Simulation summary

| Compound | Symmetry | Theory | Result |
|---|---|---|---|
| Zn3Hg2Te3Se2 | Cm, #8 | GGA-PBE | unit cell volume (20 atoms) 599.7 Å³ |
| In4P3As | P3m1 | HSE | unit cell volume 210.9 Å³; number of formula units Z 1 |
| Lu3ZnN | P4/mmm | SevenNet-0 (machine-learned potential) | unit cell volume (5 atoms) 96.37 Å³; volume per atom 19.27 Å³ |
| Ag8SiS6 | Pmn21, #31 | r²SCAN | unit cell volume (30 atoms) 595.5 Å³; volume per atom 19.85 Å³ |
| NiMg2N2 | C2/m, #12 | r²SCAN | unit cell volume 240.2 Å³; number of atoms in the cell 20 |
| X2-yttrium orthosilicate | - | r²SCAN | unit cell volume (64 atoms) 858.6 Å³ |
| Nb8Mn3O16 | Pmna, #53 | r2SCAN+U | unit cell volume (Z = 2) 662.0 Å³; volume per atom 12.26 Å³ |
| FeTa2O6 | P42/mnm | r2SCAN+rVV10 | unit cell volume 206.1 Å³; number of formula units Z 2 |
| LiNbO3-type magnesium titanate | R3c, #161 | r2SCAN+U | unit cell volume (hexagonal axes) 306.0 Å³; number of atoms in the cell 30 |
| AlAuTe2 | Pna21, #33 | HSE | unit cell volume (Z = 4) 479.7 Å³ |
| Pb2Cs2O3 | R-3m, #166 | HSE | unit cell volume (hexagonal axes) 583.6 Å³; number of formula units Z 3 |
| Pt3W | Pmmm, #47 | SG4 | unit cell volume (4 atoms) 59.95 Å³; volume per atom 14.99 Å³ |
| La2AsN | Fd-3m | GGA-PBEsol | unit cell volume (64 atoms) 1458 Å³ |
| Ni3Mo3N | Fd-3m, #227 | r2SCAN+rVV10 | unit cell volume (Z = 16) 1304 Å³ |
| Au2Ca3C16 | P6/mmm, #191 | r²SCAN | unit cell volume 263.8 Å³; number of formula units Z 1; volume per atom 12.56 Å³ |
| ZrSe | P63mc | rev-vdW-DF2 | unit cell volume (Z = 2) 94.31 Å³ |